Computed values

compound & symmetry & system & expt. & method & remark & result \\
\hline
hexagonal HfFe6Si6 & P6/mmm & - & - & r²SCAN & - & modulus of the Fe atomic spin moment with SO coupling 2.26 μ_B \\
rhombohedral cesium chlorate (CsClO3) & R3m & - & density = 3.57 g/cm³ & r²SCAN & - & elastic shear modulus 9.7 GPa; E 24.7 GPa; Poisson ratio 0.27; density 3.66 g cm⁻³; K 17.4 GPa; universal elastic anisotropy index 0.43 \\
tetragonal copper(I) vanadate (Cu3VO4) & I-42m & (001)-oriented surface, half a plane of Cu termination above 2 O, from the bulk band edges & - & r²SCAN & - & surface ionisation energy 4.35 eV \\
triclinic C2H7N3O2 & P-1 & - & - & rVV10 & - & conduction-band effective mass 3.35 m0 \\
cubic ZnRh2Se4 & Fd-3m & CB electrons & - & r2SCAN+SOC & The undoped crystal's own electrons and holes change the coefficient by 10 μV/K or more up to 10¹⁸ per cm³ at 600 K and up to 10¹⁹ at 900 K, and the second set's often at heavier doping and lower temperature too. Those values hang on the gap, and on giving electrons and holes the same relaxation time. r2SCAN usually makes a gap too narrow. HSE06 gives these bands a gap of 1.17 eV & Seebeck coefficient S at T = 600 K and doping concentration 1e+18 cm⁻³ -479 μV K⁻¹; Seebeck coefficient S at T = 600 K and doping concentration 1e+19 cm⁻³ -400 μV K⁻¹; Seebeck coefficient S at T = 600 K and doping concentration 1e+20 cm⁻³ -218 μV K⁻¹; Seebeck coefficient S at T = 600 K and doping concentration 1e+21 cm⁻³ -100 μV K⁻¹ \\
rhombohedral CaMgC2O6(10-14)/γ-AgI(111)B interface & - & - & - & r2SCAN+rVV10 with HSE06 band edges & - & valence band offset (CaMgC2O6 relative to AgI) -2.32 eV; conduction band offset (CaMgC2O6 relative to AgI) 2.60 eV \\
monoclinic ordered AgGaSe0.5S1.5 & C2 & - & - & r²SCAN & - & energy above the convex hull 3 meV/atom; cohesive energy per atom 3.46 eV atom⁻¹; density 4.94 g cm⁻³ \\
monoclinic BaGa2As2 & P2_1/c & tellurium-on-arsenic substitution, 4e site (0.24, 0.68, 0.05) & - & r2SCAN+rVV10 with HSE06 band edges & further charges may be stable & free-to-bound emission linewidth at room temperature (hole capture in charge state -1) 0.31 eV \\
monoclinic titanium niobium oxide (TiNb2O7) & Cm & - & - & r²SCAN & - & V/N 13.4 Å³ per atom \\
orthorhombic Au3SiBi & Imma & - & - & r²SCAN & - & absorptive part of the interband relative permittivity at 3 eV 12; absorptive part of the interband relative permittivity at 5 eV 5.7 \\
amorphous O0.6364La0.1818Hf0.1818 & - & tantalum-on-hafnium substitution, ⟨…⟩ over sites & - & HSE & this method missed its lab check; a learned potential made the glass; only 1 of 6 sites gave a value & vertical CTL (+1 → 0) vs. VBM 5.07 eV; vertical CTL (+1 → 0) depth from the CBM 0.38 eV \\
monoclinic Ca4NiPd3Zn2 & C2 & - & - & r²SCAN & - & bulk modulus K 68 GPa \\
amorphous O0.7143Ta0.2857 & - & cerium-on-tantalum substitution & - & HSE & this method failed its lab check; a learned potential made the glass & σ of ε(0/-1) − E_VBM over sites 0.31 eV; σ of ε(-1/-2) − E_VBM over sites 0.33 eV \\
orthorhombic K2NaInAs2 & Ibam & - & K2NaInAs2 (orthorhombic): density = 3.461 g/cm³ (calculated from X-ray cell) & r2SCAN+rVV10 & - & density 3.53 g cm⁻³; energy above the convex hull of competing phases 9 meV/atom; cohesive energy per atom 2.61 eV atom⁻¹ \\
LiMnF4 & C2/m & - & - & r2SCAN+U & - & V/N 10.8 Å³ per atom \\
CaVP2O7 & P-1 & - & - & r2SCAN+U & - & V/N 11.7 Å³ per atom \\
AgMg2AlSe4 & I-42m & at 300 K & - & r2SCAN+rVV10 & - & frequency ω at which the normalized cumulative κL of 100 nm grains reaches 50% 55 cm⁻¹; frequency ω at which the normalized cumulative κL of 100 nm grains reaches 90% 115 cm⁻¹ \\
calcium ferrite-type strontium scandate & - & interstitial hydrogen atom, under the most favorable growth conditions for the defect & - & r2SCAN with HSE06 band edges & - & defect formation energy of the +1 charge state for EF at the valence band edge -1.67 eV; defect formation energy of the -1 charge state for EF at the valence band edge 6.23 eV \\
monoclinic LaMg2Ni2 & C2/m & - & - & r²SCAN & - & stiffness matrix element C11 99.4 GPa; stiffness matrix element C12 54.9 GPa; stiffness matrix element C13 36.2 GPa; stiffness matrix element C22 73.1 GPa; stiffness matrix element C23 45.0 GPa; stiffness matrix element C33 105 GPa \\
amorphous S61Sb21Te18 & - & - & - & r2SCAN+rVV10 & a learned potential made the glass & vibrational specific heat (harmonic, T = 500 K) 0.356 kJ/(kg K); vibrational specific heat (harmonic, T = 600 K) 0.359 kJ/(kg K) \\
Ge19P4Br4 & P-43n & - & - & r²SCAN & - & ⟨V_Bader⟩(Ge) 19.0 Å3; ⟨V_Bader⟩(P) 21.7 Å3; ⟨V_Bader⟩(Br) 31.2 Å3 \\
sodalite-type Mg4P6N12S & - & magnesium interstitial & - & r2SCAN with HSE06 band edges & further charges may be stable & ZPL (h⁺ capture at q = +1) 4.60 eV; Franck-Condon shift dFC for capture of a hole by a center of charge +1 1.36 eV; avg. phonon energy (h⁺ capture at q = +1) 50 meV; lower bound on the Huang–Rhys factor S for hole capture in charge state +1 27.4; classical hole capture barrier (q = +1) 1.94 eV; emission peak energy for radiative hole capture in charge state +1 3.24 eV \\
tetragonal Ta5W3 & P4/mmm & - & - & r²SCAN & - & V/N 17.1 Å³ per atom \\
tetragonal TiNiCu & I4mm & - & - & r²SCAN & - & 3d-projected local density of states at the Fermi level per eV per titanium atom 0.62; 3d-projected local density of states at the Fermi level per eV per nickel atom 0.30; 3d-projected local density of states at the Fermi level per eV per copper atom 0.043 \\
monoclinic Cs2Sc2USe6 & C2/m & - & - & r2SCAN+rVV10 & - & energy above the convex hull 0.0 meV/atom; cohesive energy per atom 4.73 eV atom⁻¹; density 5.01 g cm⁻³; spin-orbit-corrected formation energy per atom -1.799 eV atom⁻¹ \\
tetragonal CuGaSnS4 & I-4 & temperature: 300, mass of: Cu, mass: 107.9 & - & Boltzmann equation in r2SCAN+rVV10, with Cu's mass set to 107.9 & - & directionally averaged κL at room temperature from the r2SCAN phonon BTE with one element's mass altered 7.24 W/(m K); lattice thermal conductivity along the most conductive direction at room temperature (BTE, r2SCAN, atomic mass of one element changed) 8.01 W/(m K); κ_lat along the lowest-conductivity axis (T = 300 K, BTE, r²SCAN, mass of one atomic species changed) 6.86 W/(m K); r2SCAN-BTE phonon thermal conductivity anisotropy factor (highest/lowest direction) at room temperature after changing the atomic mass of one element 1.17; orientationally averaged lattice thermal conductivity κl at room temperature with monoisotopic elements and mass substitution on one species (Peierls–Boltzmann equation, r2SCAN) 7.40 W/(m K); average frequency-normalised phonon broadening at room temperature from Boltzmann transport in r2SCAN with a modified mass for one element 1.05 % \\
FeCrIrO6 & P-31c & at 600 K & - & r2SCAN+U & - & κL,a 2.9 W/(m K); κL,b 2.9 W/(m K); phonon thermal conductivity parallel to c 3.1 W/(m K) \\
CaPtAl4 & Pmma & - & - & r²SCAN & - & absorptive part of the interband relative permittivity at 0.5 eV 11; absorptive part of the interband relative permittivity at 0.75 eV 12; absorptive part of the interband relative permittivity at 1 eV 16; absorptive part of the interband relative permittivity at 1.25 eV 23; absorptive part of the interband relative permittivity at 1.5 eV 28; absorptive part of the interband relative permittivity at 2 eV 42 \\
Sn2SbAs & R3m & - & - & r2SCAN+rVV10 & - & formation energy per atom 0.03 eV atom⁻¹ \\
Zr3TiO8 & P-43m & at 2.5 GPa & - & PET-OMAD-S (machine-learned potential) & - & V/N 10.6 Å³ per atom \\
orthorhombic Ti6Ge5 & Ibam & - & - & r²SCAN & - & CIE L* 76; a* value 0.00; CIELAB b* 4; C*ab 4 \\
tetragonal BaSr3Sb2O & I4mm & - & - & r2SCAN+rVV10 & - & highest lattice vibrational frequency 377 cm⁻¹; ωLO,max at Γ 320 cm⁻¹; average phonon frequency 129 cm⁻¹; equivalent Debye temperature for the first phonon frequency moment 247 K; largest phonon band gap 8 cm⁻¹; zero-point vibrational energy (ZPVE) 24.0 meV/atom \\